Hf2CN [#164] by DFT-PBEsol -> cell volume 47.49 Å³, number of atoms in the cell 4
In2Al2SSe3 [Pm] by PET-MAD-S 1.6+D3(BJ) (machine-learned potential) -> cell volume (8 atoms) 208.2 Å³
Mg3Zn4S7 [#160] by DFT-r2SCAN -> cell volume (hexagonal axes, 42 atoms) 876.1 Å³, volume per atom 20.86 Å³
SrZnIn3 [Fmm2] by r2SCAN+SOC -> cell volume (20 atoms) 517.8 Å³, volume per atom 25.89 Å³
Cd2Pb3S3Se2 [Imm2] by DFT-PBEsol -> cell volume (Z = 2) 637.5 Å³
Al2MoO6 [#136] by DFT-PBE -> cell volume (Z = 2) 177.6 Å³
V2MnB2 [#127] by DFT-r2SCAN -> cell volume (Z = 2) 92.20 Å³
CaScHf2Ni2CuSn2Sb2 [#160] by DFT-r2SCAN -> cell volume (hexagonal axes, 33 atoms) 702.6 Å³
Sn2Cd3S3Se2 [#160] by DFT-r2SCAN -> cell volume (hexagonal axes, 30 atoms) 894.9 Å³
BaFe2O4 [#40] by DFT-PBE -> cell volume 455.0 Å³, number of formula units Z 4, volume per atom 16.25 Å³
PtS [P42/mmc] by DFT-r2SCAN -> cell volume 74.64 Å³, number of formula units Z 2
ErZrTi2P2 [#107] by PET-OMat-S (machine-learned potential) -> cell volume (12 atoms) 209.0 Å³
MnP-type ZrTe [#62] by MS-PBEl -> cell volume 194.8 Å³, number of formula units Z 4
Sr2AuP [#225] by PET-MAD-S 1.6 (machine-learned potential) -> cell volume (Z = 4) 421.9 Å³
W2Co3Pt4 [#12] by DFT-r2SCAN -> cell volume (18 atoms) 249.5 Å³, volume per atom 13.86 Å³
Ag2ZnSiS4 [#7] by DFT-r2SCAN -> cell volume 333.6 Å³, number of atoms in the cell 16, volume per atom 20.85 Å³
wadeite-type K2Si4O9 by r2SCAN+D4 -> cell volume (Z = 2) 358.2 Å³
Ti5TaSb2 [P-4m2] by DFT-r2SCAN -> cell volume (8 atoms) 142.1 Å³
TlMgCl3 [#194] by PET-OMAD-S (machine-learned potential) -> cell volume (Z = 2) 248.1 Å³
Rb2TaNbO6 [#12] by DFT-r2SCAN -> cell volume 666.4 Å³, number of formula units Z 4, volume per atom 16.66 Å³
Ti7InN2 [#225] by DFT-PBEsol -> cell volume 567.4 Å³, number of formula units Z 4
Rh2Sn3Pb [Fmm2] by DFT-r2SCAN -> cell volume (24 atoms) 487.9 Å³
CaGaGeH [#156] by DFT-PBEsol -> cell volume (Z = 1) 67.91 Å³, volume per atom 16.98 Å³
Hf2ZrNbO8 [#25] by DFT-PBE -> cell volume (Z = 1) 134.6 Å³